Simulation summary

Task: estimate the r2SCAN meta-GGA result for Sb-121 Mossbauer data on double perovskite TmBa2SbO6.
Answer: Sb isomer shift δ (vs. InSb) 8.43 mm/s and signed quadrupole coupling constant (QCC) of Sb 0.00 mm/s